Calculated properties

- Sc2S3 (R-3c), (10-10) surface, 3.7 Å film: EV93 surface IP 6.1 eV
- PSYZn, 2D form: PBEsol IP 6.2 eV
- CaCu2O3 (Pmmn), (100) surface, ending in CaCu2O3 over CaCu2O3, from the bulk band edges: r2SCAN surface IP 4.6 eV
- monoclinic BaPd2Se4 (#11), (001) face, outermost layer BaSe, subsurface Se, from the bulk band edges: HSE06 surface IP 3.8 eV
- Mg2HgCd2Se5 (I-4m2), (001) surface: r2SCAN+rVV10 surface IP 6.1 eV
- tetragonal As2BaGe (#122), (110) face, 15.8 Å slab: LDA surface IP 3.9 eV
- Hf4ZrSe10, sheet, +1.5% biaxial strain in its plane: r2SCAN IP 6.1 eV
- orthorhombic HgS2Zn (#33), (010) face, 4.0 Å slab: r2SCAN surface IP 6.2 eV
- monoclinic Cd2Mg2SeTe3 (#5), (100) face, outermost layer Cd (out of MgCd), subsurface 2 Te, MgCd and TeSe, from the bulk band edges: r2SCAN+rVV10 surface IP 5.7 eV
- tetragonal Ga2MnSe4 (#111), (101) face, outermost layer a half-occupied layer of GaSe2, subsurface Se, from the bulk band edges: r2SCAN+rVV10 surface IP 5.6 eV
- monoclinic Mg2S3TeZn2 (#8), (010) face, 8.0 Å slab: r2SCAN surface IP 6.2 eV
- double perovskite Ba2MgO6U, (100) face, outermost layer Ba2O2, subsurface MgUO4, from the bulk band edges: HSE06 surface IP 5.1 eV
- monoclinic In2S7Sn3 (#11), (102) face, outermost layer S, subsurface S and InSnS2, from the bulk band edges: HSE06 surface IP 5.5 eV
- orthorhombic CaO6SrTi2 (#26), (100) face, outermost layer O, subsurface Ti, from the bulk band edges: r2SCAN surface IP 6.8 eV